At the r2SCAN+U level, monoclinic Ca2 Ni1 O6 Pt1 [P21/c] (at 300 K) shows a phonon frequency at which cumulative κ_lat reaches 50% of the total of 65 cm^-1 and a phonon frequency at which cumulative κ_lat reaches 90% of the total of 187 cm^-1.
According to r2SCAN+U, cubic Cd1 Cu3 Fe4 O12 [Im-3] has a Cu-site V_zz of -13.0 ×10²¹ V/m², an EFG asymmetry parameter η at the Cu site of 0.19, a Cu quadrupolar coupling magnitude of 69.1 MHz, a highest-frequency Cu NQR line of 34.7 MHz, a Cd-site V_zz of -1.19 ×10²¹ V/m² and an EFG asymmetry parameter η at the Cd site of 0.00.
At the r2SCAN+rVV10 level, rhombohedral thallium(I) oxide [R-3m] shows an average Tl Bader charge of 0.59 e and an average O Bader charge of -1.18 e.
According to r2SCAN, tetragonal Al1 Ba2 Ga4 Ge3 [P-4m2] has an Al quadrupolar coupling magnitude of 5.76 MHz and a highest-frequency Al NQR line of 1.73 MHz.
According to r2SCAN, Li5InCl8 [F-43m] has an energy above hull (E_hull) of 47 meV/atom, a cohesion energy of 3.31 eV atom⁻¹ and a calculated density of 2.45 g/cc.
At the rVV10 level, a sheet of orthorhombic SiAs2 [Pbam] (1 layer) shows a cleaving energy of 0.41 J m⁻².
At the r2SCAN+rVV10 with HSE06 band edges level, F replacing Se (F(Se)) in monoclinic Ag1 As3 K2 Se6 [P21/c] (site 4e at 0.09 0.22 0.06, in the growth that favours it most) shows a formation energy in the +1 charge state with the Fermi level at the valence band maximum of 0.41 eV, a formation energy in the 0 charge state with the Fermi level at the valence band maximum of 1.80 eV and a formation energy in the -1 charge state with the Fermi level at the valence band maximum of 2.71 eV.
According to r2SCAN+U, NaPbMnO4 [Imma] has an occupation n_2p per O atom of 5.0 and a mean energy of the filled oxygen 2p states measured from the valence band edge of -2.83 eV.